{"formula": "MgAgAs-type ScAuSn", "xc": "DFT-r2SCAN", "unit cell volume (12 atoms) [Å³]": 270.7}
{"formula": "LaVF5", "sg": "C2/c", "xc": "r2SCAN+U", "unit cell volume (28 atoms) [Å³]": 471.8, "volume per atom [Å³]": 16.85}
{"formula": "Ca2ThTe2S2", "sg": "Cmmm", "xc": "DFT-PBEsol", "unit cell volume [Å³]": 419.3, "number of formula units Z": 2, "volume per atom [Å³]": 29.95}
{"formula": "tetragonal TiHfIr2", "sg": "P4/mmm, #123", "xc": "SevenNet-l3i5 (machine-learned potential)", "unit cell volume [Å³]": 65.85, "number of formula units Z": 1}
{"formula": "Pt", "sg": "Fm-3m", "xc": "GFN1-xTB (tight binding)", "unit cell volume [Å³]": 69.13, "number of atoms in the cell": 4}
{"formula": "orthorhombic TaMo3", "sg": "Immm, #71", "xc": "DFT-HSE06", "unit cell volume (8 atoms) [Å³]": 127.7}
{"formula": "monoclinic C12H8N4S", "sg": "C2/c, #15", "xc": "r2SCAN+rVV10", "unit cell volume (100 atoms) [Å³]": 990.0}
{"formula": "Rh2VAl", "sg": "Fm-3m", "xc": "PET-OMat-S (machine-learned potential)", "unit cell volume (16 atoms) [Å³]": 221.8}